Calculated properties

D019 Co3W (P63/mmc, hexagonal), -1.5% (10-10) biaxial strain | EAM (force field) | lowest Γ-point phonon frequency excluding acoustic modes (imaginary reported as negative): -58.95 cm^-1
tetragonal SnCdNaKS4 (I-4, tetragonal) | PET-OMat-S+D3(BJ) (machine-learned potential) | lowest Γ-point phonon frequency excluding acoustic modes (imaginary reported as negative): 66.16 cm^-1
tetragonal AgPd2W (P4/mmm, tetragonal), +1.5% (001) biaxial strain | MACE-MPA-0 (machine-learned potential) | lowest Γ-point phonon frequency excluding acoustic modes (imaginary reported as negative): 80.07 cm^-1
cubic NiRuSc2 (Fm-3m, cubic) | PET-OMat-S (machine-learned potential) | lowest Γ-point phonon frequency excluding acoustic modes (imaginary reported as negative): 153.7 cm^-1
tetragonal PdMoNb (P4/nmm, tetragonal), biaxially strained by +2% in the (001) plane, cell otherwise fixed | HSE06 | lowest Γ-point phonon frequency excluding acoustic modes (imaginary reported as negative): 99.87 cm^-1
triclinic C34H20F4O2 (P-1, triclinic), external pressure of 4.5 GPa | HSE06+D3(BJ) | lowest Γ-point phonon frequency excluding acoustic modes (imaginary reported as negative): 71.07 cm^-1
rhombohedral ordered Sn0.9Si0.1 (R3m, rhombohedral) | GFN1-xTB (tight binding) | lowest Γ-point phonon frequency excluding acoustic modes (imaginary reported as negative): 19.84 cm^-1
monoclinic NiCoZn2 (C2/m, monoclinic) | PBEsol | lowest Γ-point phonon frequency excluding acoustic modes (imaginary reported as negative): 130.1 cm^-1
CuGa2AsS2 (I-4m2) | PET-OMAD-S (machine-learned potential) | lowest Γ-point phonon frequency excluding acoustic modes (imaginary reported as negative): 67.68 cm^-1
tetragonal Ta7Ti (P4/mmm, tetragonal), at the lattice parameters of TiMo7 | SevenNet-l3i5 (machine-learned potential) | lowest Γ-point phonon frequency excluding acoustic modes (imaginary reported as negative): 95.14 cm^-1
trigonal Mg5CaAs4 (P-3m1, trigonal) | PBEsol | lowest Γ-point phonon frequency excluding acoustic modes (imaginary reported as negative): 64.24 cm^-1
rhombohedral OsRbF6 (R-3m, rhombohedral) | PBEsol | lowest Γ-point phonon frequency excluding acoustic modes (imaginary reported as negative): -25.02 cm^-1
Ca4CdAs (P4/mmm) | PET-OMat-S (machine-learned potential) | lowest Γ-point phonon frequency excluding acoustic modes (imaginary reported as negative): 48.47 cm^-1
monoclinic C4H10N2S4 (P21/c, monoclinic) | vdW-DF3-opt2 | lowest Γ-point phonon frequency excluding acoustic modes (imaginary reported as negative): 38.02 cm^-1
CsNaSe (P4/nmm) | GAM | lowest Γ-point phonon frequency excluding acoustic modes (imaginary reported as negative): 43.72 cm^-1 | average electronic part of the relative permittivity: 4.010 | orientationally averaged refractive index in the long-wavelength limit: 2.003 | birefringence (ne − no): -0.010
tetragonal ScMgNS (P4/mmm, tetragonal) | PET-OMat-S+D3(BJ) (machine-learned potential) | lowest Γ-point phonon frequency excluding acoustic modes (imaginary reported as negative): -196.9 cm^-1
trigonal Cu2YP2 (P-3m1, trigonal) | PET-MAD-S 1.6 (machine-learned potential) | lowest Γ-point phonon frequency excluding acoustic modes (imaginary reported as negative): 105.1 cm^-1
MgVAsO2F8 (Cm), on the lattice of MgNbVO2F8 | r2SCAN+D3(BJ) | lowest Γ-point phonon frequency excluding acoustic modes (imaginary reported as negative): 56.02 cm^-1
monoclinic Zn2CdSeTe2 (P2, monoclinic), under uniaxial strain of +2.4% in the [010] direction, other dimensions fixed | r2SCAN | lowest Γ-point phonon frequency excluding acoustic modes (imaginary reported as negative): 29.38 cm^-1
RbCrF6 (R-3), -3.6% biaxial strain in the (0001) plane | optPBE-vdW | lowest Γ-point phonon frequency excluding acoustic modes (imaginary reported as negative): 80.85 cm^-1
trigonal HfAgCsF6 (P312, trigonal), [1-100], [11-20] shear strain component = +6.75% | HSE12 | lowest Γ-point phonon frequency excluding acoustic modes (imaginary reported as negative): 34.29 cm^-1
tetragonal HfCo2Si2 (I4/mmm, tetragonal), +1% (110) biaxial strain | r2SCAN | lowest Γ-point phonon frequency excluding acoustic modes (imaginary reported as negative): 133.4 cm^-1
cubic Cu4RuTa (F-43m, cubic) | MACE-MPA-0 (machine-learned potential) | lowest Γ-point phonon frequency excluding acoustic modes (imaginary reported as negative): 96.67 cm^-1
cubic Ni2TiMg (Fm-3m, cubic) | PBEsol | lowest Γ-point phonon frequency excluding acoustic modes (imaginary reported as negative): 139.2 cm^-1 | electronic MFP λe (T = 300 K): 4.564 nm
orthorhombic ordered Cd0.2Hg0.8Se (Imm2, orthorhombic) | r2SCAN | lowest Γ-point phonon frequency excluding acoustic modes (imaginary reported as negative): 14.91 cm^-1
rhombohedral ordered Hg0.2Mg0.8S0.2Te0.8 (R3m, rhombohedral) | r2SCAN | lowest Γ-point phonon frequency excluding acoustic modes (imaginary reported as negative): 20.02 cm^-1
tetragonal ordered Ge0.75Sn0.25Te (I-42m, tetragonal) | PBEsol | lowest Γ-point phonon frequency excluding acoustic modes (imaginary reported as negative): -80.28 cm^-1
τ-manganese aluminum, uniaxial strain ∥ [100]: -1% | HSE06 (remark: doubtful) | lowest Γ-point phonon frequency excluding acoustic modes (imaginary reported as negative): 251.4 cm^-1
orthorhombic ordered Ga0.25Al0.75As0.25Sb0.75 (Amm2, orthorhombic), external pressure of 1 GPa | r2SCAN | lowest Γ-point phonon frequency excluding acoustic modes (imaginary reported as negative): 50.86 cm^-1
monoclinic elemental nitrogen (C2/c, monoclinic), external pressure of 4 GPa | HSE06+D3(BJ) | lowest Γ-point phonon frequency excluding acoustic modes (imaginary reported as negative): 93.88 cm^-1
hcp Al (P63/mmc), +0.8% uniaxial strain along [0001] | vdW-DF2 | lowest Γ-point phonon frequency excluding acoustic modes (imaginary reported as negative): 113.1 cm^-1
tetragonal SnGaMn (I4mm, tetragonal) | MACE-MPA-0 (machine-learned potential) (remark: not the ground state; doubtful: it relaxed to a cell whose proportions differ from the given one's by over 8%) | lowest Γ-point phonon frequency excluding acoustic modes (imaginary reported as negative): 70.15 cm^-1